DFT results

Experiment gives CoSi2 (Fm-3m) a Debye temperature of 520 K (calorimetric, low-temperature specific heat). PET-OMAD-S (machine-learned potential) gives fluorite-type cobalt disilicide a longitudinal speed of sound in a polycrystal of 7.755 km/s, a transverse speed of sound in a polycrystal of 4.057 km/s and an elastic Debye temperature of 582.2 K.
r2SCAN+rVV10 predicts that monoclinic Sr2GeTe4 (No. 11) has a distance to the next valence band of 0.43 eV.
MACE-MPA-0 (machine-learned potential) gives rhombohedral Ti2GaN (No. 160) a lowest optical phonon at the zone centre (negative if imaginary) of 109.6 cm⁻¹.
DFT (r2SCAN) gives tetragonal CaMg8Ir4 (No. 139) (remark: metallic, and in good metals electrons carry most of the heat) a bulk over shear modulus of 2.32, a longitudinal sound speed of 4.58 km/s, a transverse sound speed of 2.39 km/s, a mean sound speed of 2.68 km/s, a Debye temperature of 302 K and a minimum lattice thermal conductivity of 0.75 W/(m K).
hybrid DFT (HSE06) predicts that Mg on B's site next to Si on B's site in BN (F-43m) (remark: shallow levels aren't counted) has a highest stable charge of 1 e and a lowest stable charge of 0 e.
DFT (r2SCAN) gives the trigonal Co2Ga3 (10-10) surface (No. 164) (Ga termination above CoGa and, on the other side, CoGa termination above CoGa) a mean surface energy of 1.45 J/m² and a mean tensile surface stress averaged over directions of 0.9 N/m.
r2SCAN + spin-orbit coupling predicts that positive charge carriers (holes) in hexagonal La3WO6(BO3) (No. 173) (remark: The holes are so heavy that they may hop rather than move in bands, which the calculation assumes) has a Seebeck coefficient at 600 K (doping 1e+18 per cm³) of 832 μV/K, a Seebeck coefficient at 600 K (doping 1e+19 per cm³) of 633 μV/K, a Seebeck coefficient at 600 K (doping 1e+20 per cm³) of 435 μV/K and a Seebeck coefficient at 600 K (doping 1e+21 per cm³) of 235 μV/K.
r2SCAN+rVV10 gives rhombohedral Na4BaAs2 (No. 166) a bulk modulus of 30 GPa.
DFT (r2SCAN) gives rhombohedral InGa6N7 (No. 160) (-0.5% uniaxial strain along [1-100]) a mean transverse strain of 0.130 %.
DFT (r2SCAN) gives the interface between a-Zn0.7Zr0.3O1.3 and GaN (remark: a learned potential made the glass) an insulator density of 5.411 g/cm³ and an insulator's optical permittivity of 4.163.
DFT (r2SCAN) gives tetragonal Ti5Ru4Ga (No. 123) a states at the Fermi level of 0.40 per eV per atom.
DFT (r2SCAN) predicts that tetragonal YZrGa (No. 139) has a states at the Fermi level per eV per atom of its element (Y 4d) of 0.82, a states at the Fermi level per eV per atom of its element (Zr 4d) of 1.18, a states at the Fermi level per eV per atom of its element (Ga 4s) of 0.022 and a states at the Fermi level per eV per atom of its element (Ga 4p) of 0.25.
DFT (r2SCAN) gives trirutile LiNbWO6 (remark: without LO-TO splitting) a highest zone-center phonon of 975 cm⁻¹.
r2SCAN+D3(BJ) predicts that rhombohedral CS14 (No. 166) has a lowest optical phonon at the zone centre (negative if imaginary) of 33.48 cm⁻¹.
DFT (r2SCAN) predicts that La2AlCrS6 (P21/c) has a computed band gap of 1.23 eV.
r2SCAN+rVV10 predicts that the orthorhombic KSr2Bi (0 1 0) surface (No. 63) has a surface energy of 0.39 J/m².
DFT (r2SCAN) predicts that tetragonal CsBaPaO4 (No. 107) has a field gradient Vzz (Cs) of -3.38 ×10²¹ V/m², a field gradient's asymmetry (Cs) of 0.00, a quadrupole coupling size (Cs) of 0.280 MHz, a highest NQR line (Cs) of 0.060 MHz, a field gradient Vzz (Ba) of -7.39 ×10²¹ V/m² and a field gradient's asymmetry (Ba) of 0.00.
DFT (r2SCAN) gives orthorhombic Sr2AgRhO5 (No. 63) a formation energy of -1.71 eV per atom.
DFT (r2SCAN) predicts that Mg2SiS4 (I-42m) has a computed smallest direct gap of 4.407 eV.
r2SCAN+U predicts that monoclinic Mg2Zn3Ti5O15 (No. 9) has a static dielectric constant of 28.9.
r2SCAN with HSE06 band edges predicts that Zr on Y's site in Y2(CN2)3 (C2/m) (in equilibrium with the phases into which the crystal would decompose) (remark: further charges may be stable) has a formation energy with Fermi level at valence band top (charge +1) of -0.32 eV and a formation energy with Fermi level at valence band top (charge 0) of 2.27 eV.
r2SCAN with HSE06 band edges gives Sb on Te's site in Ca3TeO6 (P21/c) (in the growth that favours it most) (remark: further charges may be stable) a formation energy with Fermi level at valence band top (charge 0) of 0.91 eV and a formation energy with Fermi level at valence band top (charge -1) of 2.29 eV.
DFT (r2SCAN) predicts that triclinic AgTeO (No. 1) (-2% biaxial strain in the (001) plane) has a static dielectric constant of 15.6.
DFT (r2SCAN) predicts that orthorhombic Mg2CrB6 (No. 55) has a magnetic moment of 0.00 μB per atom.